KNO2 [P21/c]
functional: DFT-r2SCAN
vibrational free energy at 50 K: 70 meV atom⁻¹
vibrational free energy at 100 K: 65 meV atom⁻¹
vibrational free energy at 200 K: 45 meV atom⁻¹
vibrational free energy at 298 K: 17 meV atom⁻¹
vibrational free energy at 600 K: -107 meV atom⁻¹
vibrational free energy at 1000 K: -323 meV atom⁻¹